[r²SCAN+rVV10] OsSrSi in P4/nmm: magnetic moment = 0.00 μB per formula unit
[HSEsol] Pd4MnCs7I24 in Cm: magnetic moment per formula unit = 5.00 μB
[r²SCAN] Al2NiTb in Cmcm (remark: 4f moments left out): total magnetic moment per formula unit = 0.00 μB
[GGA-PBEsol] CuMn in P4/mmm (remark: doubtful: it relaxed to a cell whose proportions differ from the given one's by over 8%): magnetic moment = 0.00 μB per formula unit
[r²SCAN+rVV10] potassium pyrosulfate in C2/c: total magnetic moment = 0.00 μB per formula unit
[GGA-PBEsol] Ga2Ta3N in P4_132: total spin moment = 0.00 μB per formula unit
[r²SCAN] TiPd15Se32 in P1 (remark: the magnetic order is undecided): magnetic moment = 1.42 μB per formula unit
[r²SCAN+rVV10] Al2HgCsI8 in P-3: total spin moment = 0.00 μB/formula unit
[r²SCAN] FeTaGe in Amm2: net magnetic moment = 0.00 μB/formula unit
[HSEsol] Sn5Hg6Cu12SiTe24 in C2: net magnetic moment = 0.00 μB per formula unit
[vdW-DF-cx] Heusler Ni2MnSn in Fm-3m: total spin moment per formula unit = 4.03 μB
[r²SCAN+rVV10] SnZn3Cs2As4 in Ibam: magnetic moment per formula unit = 0.00 μB
[r²SCAN+U] Co2LiF5 in I4_1/amd: magnetic moment = 0.00 μB per formula unit
[r²SCAN] Al3AuNiCoZr3 in P-6: net moment per formula unit = 0.00 μB
[r²SCAN] Au3Er3Sb4 in I-43d (remark: 4f moments left out): magnetic moment = 0.00 μB/formula unit
[r²SCAN] TiInO in Pmmn: magnetic moment = 0.00 μB per formula unit
[HSE] Mg3K2SiP4 in Ibam: total magnetic moment per formula unit = 0.00 μB
[GGA-PBEsol] CoMgCl3I in P1 (remark: another spin order may be lower): net magnetic moment = 3.0 μB per formula unit
[GGA-PBE] K2BaOsO6 in P21/c: magnetic moment = 0.00 μB per formula unit
[r²SCAN-L] uranium tetraboride in P4/mbm: total magnetic moment = 0.00 μB per formula unit
[r²SCAN] NiVB3 in Cmcm (remark: the magnetic order is undecided): magnetic moment = 0.00 μB/formula unit
[r²SCAN] Hg2CaSr in Fm-3m: total spin moment = 0.00 μB per formula unit
[r²SCAN] praseodymium trihydride in Imm2 (remark: 4f moments left out): magnetic moment per formula unit = 0.00 μB
[rev-vdW-DF2] Co2VGa in Fm-3m: M_tot per f.u. = 2.0 Bohr magnetons